First-principles data

At the r2SCAN+rVV10 level, MgHgSn2As4 (I-4) shows an isochoric heat capacity (50 K) of 73.6 J/(mol K), an isochoric heat capacity (100 K) of 132.0 J/(mol K), an isochoric heat capacity (200 K) of 176.0 J/(mol K), an isochoric heat capacity (298 K) of 188.0 J/(mol K), an isochoric heat capacity (600 K) of 196.8 J/(mol K) and an isochoric heat capacity (1000 K) of 198.4 J/(mol K).
According to r²SCAN, Ga2Hf5N3 (R-3m) has an isochoric heat capacity (50 K) of 60 J/(mol K), an isochoric heat capacity (100 K) of 128 J/(mol K), an isochoric heat capacity (200 K) of 187 J/(mol K), an isochoric heat capacity (298 K) of 214 J/(mol K), an isochoric heat capacity (600 K) of 239 J/(mol K) and an isochoric heat capacity (1000 K) of 245 J/(mol K).
At the r²SCAN level, Lu2GeO5 (P21/c) shows an isochoric heat capacity (50 K) of 28.0 J/(mol K), an isochoric heat capacity (100 K) of 69.6 J/(mol K), an isochoric heat capacity (200 K) of 124.0 J/(mol K), an isochoric heat capacity (298 K) of 152.8 J/(mol K), an isochoric heat capacity (600 K) of 184.0 J/(mol K) and an isochoric heat capacity (1000 K) of 193.6 J/(mol K).
At the r2SCAN+rVV10 level, MgZrCl6 (P-31c) shows an isochoric heat capacity (50 K) of 57.6 J/(mol K), an isochoric heat capacity (100 K) of 116.8 J/(mol K), an isochoric heat capacity (200 K) of 168.0 J/(mol K), an isochoric heat capacity (298 K) of 184.0 J/(mol K), an isochoric heat capacity (600 K) of 195.2 J/(mol K) and an isochoric heat capacity (1000 K) of 198.4 J/(mol K).
According to r²SCAN, Li2BeSiO4 (Pc) has an isochoric heat capacity (50 K) of 4.8 J/(mol K), an isochoric heat capacity (100 K) of 26.4 J/(mol K), an isochoric heat capacity (200 K) of 81.6 J/(mol K), an isochoric heat capacity (298 K) of 121.6 J/(mol K), an isochoric heat capacity (600 K) of 172.0 J/(mol K) and an isochoric heat capacity (1000 K) of 188.8 J/(mol K).
At the r²SCAN level, Ba3Ge6O9N4 (P3) shows an isochoric heat capacity (50 K) of 95 J/(mol K), an isochoric heat capacity (100 K) of 205 J/(mol K), an isochoric heat capacity (200 K) of 334 J/(mol K), an isochoric heat capacity (298 K) of 407 J/(mol K), an isochoric heat capacity (600 K) of 499 J/(mol K) and an isochoric heat capacity (1000 K) of 528 J/(mol K).
According to r²SCAN, BaCuCrSe3 (P21/m) has an isochoric heat capacity (50 K) of 55.2 J/(mol K), an isochoric heat capacity (100 K) of 106.8 J/(mol K), an isochoric heat capacity (200 K) of 136.2 J/(mol K), an isochoric heat capacity (298 K) of 143.4 J/(mol K), an isochoric heat capacity (600 K) of 148.2 J/(mol K) and an isochoric heat capacity (1000 K) of 148.8 J/(mol K).
At the r²SCAN level, HfZrON2 (I4mm) shows an isochoric heat capacity (50 K) of 16.0 J/(mol K), an isochoric heat capacity (100 K) of 41.0 J/(mol K), an isochoric heat capacity (200 K) of 74.5 J/(mol K), an isochoric heat capacity (298 K) of 93.0 J/(mol K), an isochoric heat capacity (600 K) of 114.5 J/(mol K) and an isochoric heat capacity (1000 K) of 120.5 J/(mol K).
At the r²SCAN level, parakeldyshite (Na2ZrSi2O7) shows an isochoric heat capacity (50 K) of 32 J/(mol K), an isochoric heat capacity (100 K) of 92 J/(mol K), an isochoric heat capacity (200 K) of 168 J/(mol K), an isochoric heat capacity (298 K) of 211 J/(mol K), an isochoric heat capacity (600 K) of 266 J/(mol K) and an isochoric heat capacity (1000 K) of 286 J/(mol K).
At the r²SCAN level, Rh2Si (Pnma) shows an isochoric heat capacity (50 K) of 14.4 J/(mol K), an isochoric heat capacity (100 K) of 38.4 J/(mol K), an isochoric heat capacity (200 K) of 60.6 J/(mol K), an isochoric heat capacity (298 K) of 67.8 J/(mol K), an isochoric heat capacity (600 K) of 72.9 J/(mol K) and an isochoric heat capacity (1000 K) of 74.1 J/(mol K).
At the r²SCAN level, cristobalite-like boron phosphate (BPO4) shows an isochoric heat capacity (50 K) of 6.0 J/(mol K), an isochoric heat capacity (100 K) of 21.0 J/(mol K), an isochoric heat capacity (200 K) of 52.2 J/(mol K), an isochoric heat capacity (298 K) of 76.8 J/(mol K), an isochoric heat capacity (600 K) of 119.4 J/(mol K) and an isochoric heat capacity (1000 K) of 136.8 J/(mol K).
According to r²SCAN, Ba4Nb2O9 (P63/m) has an isochoric heat capacity (50 K) of 90 J/(mol K), an isochoric heat capacity (100 K) of 172 J/(mol K), an isochoric heat capacity (200 K) of 266 J/(mol K), an isochoric heat capacity (298 K) of 309 J/(mol K), an isochoric heat capacity (600 K) of 354 J/(mol K) and an isochoric heat capacity (1000 K) of 366 J/(mol K).
At the r²SCAN level, rock-salt chromium mononitride (CrN) shows an isochoric heat capacity (50 K) of 1.4 J/(mol K), an isochoric heat capacity (100 K) of 9.6 J/(mol K), an isochoric heat capacity (200 K) of 26.6 J/(mol K), an isochoric heat capacity (298 K) of 36.2 J/(mol K), an isochoric heat capacity (600 K) of 45.8 J/(mol K) and an isochoric heat capacity (1000 K) of 48.4 J/(mol K). As measured, it has a heat capacity of 52.7 J/(mol K) (298 K).
According to r2SCAN+rVV10, WTeSe (P-6m2) has an isochoric heat capacity (50 K) of 21.0 J/(mol K), an isochoric heat capacity (100 K) of 47.4 J/(mol K), an isochoric heat capacity (200 K) of 65.7 J/(mol K), an isochoric heat capacity (298 K) of 70.5 J/(mol K), an isochoric heat capacity (600 K) of 73.8 J/(mol K) and an isochoric heat capacity (1000 K) of 74.4 J/(mol K).
According to r²SCAN, La3NiInS7 (P63) has an isochoric heat capacity (50 K) of 85 J/(mol K), an isochoric heat capacity (100 K) of 180 J/(mol K), an isochoric heat capacity (200 K) of 256 J/(mol K), an isochoric heat capacity (298 K) of 278 J/(mol K), an isochoric heat capacity (600 K) of 294 J/(mol K) and an isochoric heat capacity (1000 K) of 298 J/(mol K).
According to r²SCAN, β-tantalum metal (Ta) (P42/mnm) has an isochoric heat capacity (50 K) of 9.8 J/(mol K), an isochoric heat capacity (100 K) of 18.7 J/(mol K), an isochoric heat capacity (200 K) of 23.1 J/(mol K), an isochoric heat capacity (298 K) of 24.1 J/(mol K), an isochoric heat capacity (600 K) of 24.7 J/(mol K) and an isochoric heat capacity (1000 K) of 24.9 J/(mol K). As measured, Ta (Im-3m) has a heat capacity of 25.31 J/(mol K) (300 K).
At the r²SCAN level, Cu2FeSiS4 (Pmn21) shows an isochoric heat capacity (50 K) of 44.8 J/(mol K), an isochoric heat capacity (100 K) of 95.2 J/(mol K), an isochoric heat capacity (200 K) of 152.8 J/(mol K), an isochoric heat capacity (298 K) of 174.4 J/(mol K), an isochoric heat capacity (600 K) of 192.8 J/(mol K) and an isochoric heat capacity (1000 K) of 196.8 J/(mol K).
According to r²SCAN, Sr4N2HBr (R-3m) has an isochoric heat capacity (50 K) of 54.4 J/(mol K), an isochoric heat capacity (100 K) of 109.6 J/(mol K), an isochoric heat capacity (200 K) of 155.2 J/(mol K), an isochoric heat capacity (298 K) of 174.4 J/(mol K), an isochoric heat capacity (600 K) of 192.0 J/(mol K) and an isochoric heat capacity (1000 K) of 196.8 J/(mol K).
According to r²SCAN, Mg2Se3O8 (C2/c) has an isochoric heat capacity (50 K) of 40 J/(mol K), an isochoric heat capacity (100 K) of 101 J/(mol K), an isochoric heat capacity (200 K) of 191 J/(mol K), an isochoric heat capacity (298 K) of 240 J/(mol K), an isochoric heat capacity (600 K) of 296 J/(mol K) and an isochoric heat capacity (1000 K) of 313 J/(mol K).
According to r2SCAN+U, Mg14CoVO16 (P4/mmm) has an isochoric heat capacity (50 K) of 19 J/(mol K), an isochoric heat capacity (100 K) of 141 J/(mol K), an isochoric heat capacity (200 K) of 438 J/(mol K), an isochoric heat capacity (298 K) of 595 J/(mol K), an isochoric heat capacity (600 K) of 739 J/(mol K) and an isochoric heat capacity (1000 K) of 774 J/(mol K).
At the r²SCAN level, dysprosia (Dy2O3) (Ia-3) shows an isochoric heat capacity (50 K) of 18.5 J/(mol K), an isochoric heat capacity (100 K) of 45.0 J/(mol K), an isochoric heat capacity (200 K) of 83.5 J/(mol K), an isochoric heat capacity (298 K) of 101.5 J/(mol K), an isochoric heat capacity (600 K) of 118.0 J/(mol K) and an isochoric heat capacity (1000 K) of 122.0 J/(mol K). Experiment gives Dy2O3 (Ia-3) a heat capacity of 116.27 J/(mol K) (298 K).
According to r²SCAN, YWN3 (Ama2) has an isochoric heat capacity (50 K) of 17.5 J/(mol K), an isochoric heat capacity (100 K) of 42.0 J/(mol K), an isochoric heat capacity (200 K) of 73.5 J/(mol K), an isochoric heat capacity (298 K) of 91.5 J/(mol K), an isochoric heat capacity (600 K) of 113.5 J/(mol K) and an isochoric heat capacity (1000 K) of 120.0 J/(mol K).
According to r2SCAN+rVV10, LaAuTe2 (Pbcm) has an isochoric heat capacity (50 K) of 57.2 J/(mol K), an isochoric heat capacity (100 K) of 84.0 J/(mol K), an isochoric heat capacity (200 K) of 95.2 J/(mol K), an isochoric heat capacity (298 K) of 97.6 J/(mol K), an isochoric heat capacity (600 K) of 99.2 J/(mol K) and an isochoric heat capacity (1000 K) of 99.6 J/(mol K).
According to r²SCAN, PtSe (P42/mmc) has an isochoric heat capacity (50 K) of 15.2 J/(mol K), an isochoric heat capacity (100 K) of 30.8 J/(mol K), an isochoric heat capacity (200 K) of 43.2 J/(mol K), an isochoric heat capacity (298 K) of 46.6 J/(mol K), an isochoric heat capacity (600 K) of 49.0 J/(mol K) and an isochoric heat capacity (1000 K) of 49.6 J/(mol K).
According to r²SCAN, SrLaON (R3m) has an isochoric heat capacity (50 K) of 21.6 J/(mol K), an isochoric heat capacity (100 K) of 52.4 J/(mol K), an isochoric heat capacity (200 K) of 80.0 J/(mol K), an isochoric heat capacity (298 K) of 89.6 J/(mol K), an isochoric heat capacity (600 K) of 97.2 J/(mol K) and an isochoric heat capacity (1000 K) of 98.8 J/(mol K).
According to r²SCAN, rock-salt zirconium mononitride (ZrN) has an isochoric heat capacity (50 K) of 4.6 J/(mol K), an isochoric heat capacity (100 K) of 16.2 J/(mol K), an isochoric heat capacity (200 K) of 31.8 J/(mol K), an isochoric heat capacity (298 K) of 39.8 J/(mol K), an isochoric heat capacity (600 K) of 47.0 J/(mol K) and an isochoric heat capacity (1000 K) of 48.8 J/(mol K). When ZrN (Fm-3m) is measured, the heat capacity is 39.6 J/(mol K) (rock salt).
At the r²SCAN level, sillenite-type bismuth silicon oxide (Bi12SiO20) shows an isochoric heat capacity (50 K) of 211 J/(mol K), an isochoric heat capacity (100 K) of 380 J/(mol K), an isochoric heat capacity (200 K) of 578 J/(mol K), an isochoric heat capacity (298 K) of 676 J/(mol K), an isochoric heat capacity (600 K) of 779 J/(mol K) and an isochoric heat capacity (1000 K) of 805 J/(mol K).
According to r²SCAN, YZrO3 (C2) has an isochoric heat capacity (50 K) of 12.5 J/(mol K), an isochoric heat capacity (100 K) of 39.5 J/(mol K), an isochoric heat capacity (200 K) of 80.5 J/(mol K), an isochoric heat capacity (298 K) of 100.0 J/(mol K), an isochoric heat capacity (600 K) of 117.5 J/(mol K) and an isochoric heat capacity (1000 K) of 122.0 J/(mol K).
According to r²SCAN, high-temperature monoclinic bismuth(III) phosphate (BiPO4) has an isochoric heat capacity (50 K) of 25.2 J/(mol K), an isochoric heat capacity (100 K) of 52.2 J/(mol K), an isochoric heat capacity (200 K) of 83.4 J/(mol K), an isochoric heat capacity (298 K) of 103.2 J/(mol K), an isochoric heat capacity (600 K) of 131.4 J/(mol K) and an isochoric heat capacity (1000 K) of 142.2 J/(mol K).
At the r²SCAN level, MgRuSbO6 (P42nm) shows an isochoric heat capacity (50 K) of 13.5 J/(mol K), an isochoric heat capacity (100 K) of 52.2 J/(mol K), an isochoric heat capacity (200 K) of 121.5 J/(mol K), an isochoric heat capacity (298 K) of 162.0 J/(mol K), an isochoric heat capacity (600 K) of 205.2 J/(mol K) and an isochoric heat capacity (1000 K) of 216.9 J/(mol K).
At the r2SCAN+rVV10 level, InOCl (Pmmn) shows an isochoric heat capacity (50 K) of 16.2 J/(mol K), an isochoric heat capacity (100 K) of 34.5 J/(mol K), an isochoric heat capacity (200 K) of 55.2 J/(mol K), an isochoric heat capacity (298 K) of 63.9 J/(mol K), an isochoric heat capacity (600 K) of 71.7 J/(mol K) and an isochoric heat capacity (1000 K) of 73.5 J/(mol K).
According to r²SCAN, IrIn3 (Pnma) has an isochoric heat capacity (50 K) of 48.0 J/(mol K), an isochoric heat capacity (100 K) of 79.6 J/(mol K), an isochoric heat capacity (200 K) of 94.0 J/(mol K), an isochoric heat capacity (298 K) of 97.2 J/(mol K), an isochoric heat capacity (600 K) of 99.2 J/(mol K) and an isochoric heat capacity (1000 K) of 99.6 J/(mol K).